At the r2SCAN+rVV10 level, Y6CrTe2 (P-62m) shows a unit-cell volume of 249.8 Å³, a number of atoms in the cell of 9 and a volume per atom of 27.76 Å³.

At the PBEsol level, ZrSiNbN3 (P3m1, trigonal) shows a volume of the conventional unit cell of 59.64 Å³ and a number of atoms in the cell of 6.

At the HISS level, YRh2Zn3 (P6/mmm, hexagonal) shows a cell volume V (6 atoms) of 99.72 Å³.

According to PBEsol, FeCoSn2 (P6/mmm) has a cell volume V (Z = 3) of 201.1 Å³.

According to r²SCAN, CaLa2S4 (I-42d, tetragonal) has a volume of the conventional unit cell (28 atoms) of 660.2 Å³.

According to r²SCAN, Sc8C4N (R-3m, rhombohedral) has a cell volume (hexagonal axes, Z = 3) of 617.4 Å³ and a volume per atom of 15.83 Å³.

At the r²SCAN level, KLiSe (P-6m2) shows a unit cell volume (3 atoms) of 77.82 Å³.

According to r²SCAN, AlSi2C2N (P3m1) has a volume of the unit cell (Z = 2) of 124.6 Å³ and a volume per atom of 10.38 Å³.

According to PBEsol, chalcopyrite CuGaSe2 (I-42d) has a unit cell volume (16 atoms) of 343.6 Å³ and a volume per atom of 21.47 Å³.

According to SCAN+rVV10, W3MoSe2Te6 (P3m1, trigonal) has a unit cell volume of 288.3 Å³ and a number of formula units Z of 1.

At the MACE-MPA-0 (machine-learned potential) level, Y5NiSe4 (I4/m, tetragonal) shows a volume of the conventional unit cell of 484.4 Å³ and a number of formula units Z of 2.

At the r2SCAN+rVV10 level, K2PtBr4 (P4/mmm, tetragonal) shows a volume of the conventional unit cell of 227.2 Å³ and a number of formula units Z of 1.

According to PBEsol, Pd (Fm-3m) has a volume of the conventional unit cell of 58.46 Å³ and a number of atoms in the cell of 4.

According to r²SCAN, InV3O8 (P2_1/m, monoclinic) has a unit-cell volume of 325.2 Å³ and a number of formula units Z of 2.

According to PBEsol, Cu2FeAlO4 (P-3m1, trigonal) has a cell volume of 78.47 Å³ and a number of atoms in the cell of 8.

According to PBEsol, Hf3TiO8 (I-42m) has a unit-cell volume (24 atoms) of 255.8 Å³.